First-principles data

r²SCAN predicts that Ca₄CN₄ (Pnma) has a mass density of 2.70 g/cc, a ΔE vs. competing phases of -11 meV atom⁻¹ and a crystal binding energy relative to isolated atoms of 4.91 eV atom⁻¹. r2SCAN+rVV10 gives AgBSe₂ (C2/m) a formation energy relative to the convex hull of 124 meV atom⁻¹, a crystal binding energy relative to isolated atoms of 3.77 eV atom⁻¹ and a mass density of 4.77 g/cc. HSE06 predicts that ErHo₂Rb₃Te₆ (C2/m) (remark: 4f levels left out) has a computed min. direct gap of 2.66 eV. r2SCAN+rVV10 predicts that amorphous ITZO (Zn:In:Sn = 46:35:19) (remark: a learned potential made the glass) has an ion-clamped dielectric constant of 4.45 and an ε_static of 14.8. vdW-DF3-opt1 gives Cu₆PdGe (P-6m2) a DOS within ~0.2 eV of EF of 0.294 states/eV per atom. r2SCAN+rVV10 gives MnZrSe3 (P21/m) a maximum local magnetic moment of 4.14 μ_B, a magnetization of 0.01 T, a modulus of the electron spin polarization P(EF) of 36 % and an energy gain of the FM state over the most stable alternative spin configuration of -75 meV per magnetic atom. r²SCAN predicts that D024 HfPt3 (P63/mmc) has a magnetization M of 0.00 Bohr magnetons per atom. r²SCAN predicts that In₂Au₈Y (C2/m) has a resistivity–mean free path product along the worst axis of 21.5 ×10⁻¹⁶ Ω m². r2SCAN+rVV10 predicts that C₁₈H₄N₂O₄ (P2₁/c) has an electron effective mass along the b axis of 0.99 mₑ and an electron effective mass along [001] of 11 mₑ. r2SCAN+rVV10 with independent particles and HSE06's gap predicts that ZnMg₃Se₄ (P-43m) has an Abbe coefficient of 16.1. r²SCAN predicts that sodium barium orthovanadate (NaBaVO₄) (Cmcm) has a 5p-projected electron count per Ba site in the occupied bands of 5.9, an occupied Ba 5p band center relative to the valence band maximum of -10.15 eV, a 3d-projected electron count per V site in the occupied bands of 3.0, an occupied V 3d band center relative to the valence band maximum of -2.82 eV, a 2p-projected electron count per O site in the occupied bands of 5.0 and an occupied O 2p band center relative to the valence band maximum of -1.77 eV. r²SCAN predicts that HfLaO (P4/nmm) has a mass density of 8.29 g/cc, a ΔE vs. competing phases of 251 meV atom⁻¹, a crystal binding energy relative to isolated atoms of 6.17 eV atom⁻¹ and a DOS(EF) of 0.41 per eV per atom.